First-principles data

WC gives Fe10SnPb (space group C2/m, #12) (remark: another spin order may be lower) a total magnetic moment per formula unit of 23.37 μB. DFT-PBE gives BaTi2Sb2S (space group P4/mmm, #123) (remark: another spin order may be lower) a magnetic moment per formula unit of 1.99 μB.